Simulation summary

tetragonal La4Ni8AgAuSb6 in #121 by PBEsol+DMFT → electronic heat capacity coefficient γ 34.24 mJ/(mol K²)
cubic U4Os7Ge6 in #229 by r²SCAN → energy above hull 0.0 meV/atom, cohesive energy 6.43 eV/atom, states at Fermi level 1.08 per eV per atom, unenhanced Sommerfeld coefficient 43.5 mJ/(mol K²), density 15.52 g/cm³, formation energy with spin-orbit coupling -0.463 eV/atom
triclinic LiBeBO3 in #2 by r²SCAN → vibrational entropy (50 K) 1.8 J/(mol K), vibrational entropy (100 K) 9.6 J/(mol K), vibrational entropy (200 K) 35.4 J/(mol K), vibrational entropy (298 K) 63.6 J/(mol K), vibrational entropy (600 K) 136.8 J/(mol K), vibrational entropy (1000 K) 204.0 J/(mol K)
AuIn2 with Bi on 1 of 14 In sites by r²SCAN → volume change on forming from the elements 1.18 %, heat of formation -0.282 eV/atom, energy above competing phases 0.0096 eV/atom